Simulation summary

Ac4RhO7 (space group C2/m); DFT (r2SCAN); unit cell volume: 407.8 Å³; number of atoms in the cell: 24; volume per atom: 16.99 Å³
MgCo2O3 (space group Cmmm); PET-OMat-S (machine-learned potential); unit cell volume: 133.4 Å³; number of formula units Z: 2
Mg5MnV2O8 (space group Pm); r2SCAN+U; unit cell volume (Z = 1): 155.2 Å³
Sn3Hf5Ba (space group No. 71); DFT (r2SCAN); unit cell volume: 1812 Å³; number of atoms in the cell: 72
HfNi2BaO6 (space group No. 6); r2SCAN+U; unit cell volume (40 atoms): 508.4 Å³; volume per atom: 12.71 Å³
ZnMg3Si4N8 (space group No. 1); BLYP; unit cell volume: 178.0 Å³; number of formula units Z: 1; volume per atom: 11.13 Å³
AgPdSc2 (space group No. 225); AM05; unit cell volume (Z = 4): 293.5 Å³
NiAs-type CrTe (space group P63/mmc); DFT (LDA); unit cell volume (4 atoms): 82.03 Å³
Ga4Al3P4As3 (space group Imm2); hybrid DFT (HSE06); unit cell volume (Z = 2): 601.8 Å³
ordered ScSi1.5Ge1.5 (space group No. 12); DFT (PBEsol); unit cell volume: 544.9 Å³; number of atoms in the cell: 32
Ni8Pt (space group No. 139); DFT (PBEsol); unit cell volume (Z = 2): 197.5 Å³; volume per atom: 10.97 Å³
BaZrB2O6 (space group No. 167); DFT (PBE); unit cell volume (hexagonal axes, 60 atoms): 809.4 Å³
CaPb2SbBr2Cl (space group No. 123); hybrid DFT (HSE06); unit cell volume (Z = 1): 240.6 Å³
Mo2Ni (space group I4/mcm); rVV10; unit cell volume: 173.9 Å³; number of formula units Z: 4; volume per atom: 14.49 Å³
AlTlCu2SeS3 (space group No. 1); DFT (PBEsol); unit cell volume: 164.7 Å³; number of atoms in the cell: 8
Ag3Sb (space group No. 187); vdW-DF2; unit cell volume: 94.29 Å³; number of formula units Z: 1
Sn3Pd2 (space group No. 164); BEEF-vdW; unit cell volume: 113.7 Å³; number of formula units Z: 1
VTl2ClF5 (space group No. 107); DFT (r2SCAN); unit cell volume: 336.8 Å³; number of formula units Z: 2
YHfCo11 (space group Imm2); DFT (PBEsol); unit cell volume (26 atoms): 318.5 Å³
Fe2SrAs2 (space group No. 139); SevenNet-0 (machine-learned potential); unit cell volume (Z = 2): 184.1 Å³
C7H4CoO2S (space group No. 15); r2SCAN+rVV10; unit cell volume (Z = 8): 1349 Å³
Ni2Co8Fe3 (space group No. 12); SevenNet-0 (machine-learned potential); unit cell volume: 282.7 Å³; number of formula units Z: 2
1T-TiSe2; optPBE-vdW; unit cell volume (Z = 1): 68.71 Å³; volume per atom: 22.90 Å³
HgInGa4Se8 (space group P-42m); DFT (r2SCAN); unit cell volume: 373.7 Å³; number of formula units Z: 1; volume per atom: 26.70 Å³